DFT results

Within r2SCAN meta-GGA, Co4MoRhRuTa (Amm2) is found to have a first-shell Mo bond distance (max.) of 2.694 Å.